First-principles data

compound	symmetry	theory	result
ScAlB3	Cmcm	r²SCAN	plasma frequency 4.72 eV; rms Fermi velocity 6.31 ×10⁵ m/s; resistivity times mean free path 15.3 ×10⁻¹⁶ Ω m²; lowest plasma frequency 2.81 eV; highest plasma frequency 5.64 eV; resistivity times mean free path along best axis 11.5 ×10⁻¹⁶ Ω m²
CsAgAl2Cl8	P-3	r2SCAN+rVV10	field gradient Vzz (Al) 0.061 ×10²¹ V/m²; field gradient's asymmetry (Al) 0.00; quadrupole coupling size (Al) 0.216 MHz; highest NQR line (Al) 0.065 MHz
LaMoPO	P4/nmm	r²SCAN	electrons per atom (filled shells, La 5d) 1.4; band centre from the Fermi level (filled shells, La 5d) -4.14 eV; electrons per atom (filled shells, La 4f) 0.2; band centre from the Fermi level (filled shells, La 4f) -3.21 eV; electrons per atom (filled shells, Mo 4d) 5.3; band centre from the Fermi level (filled shells, Mo 4d) -2.77 eV
LiNpF4	C2/c	r2SCAN+U	formation energy -3.81 eV/atom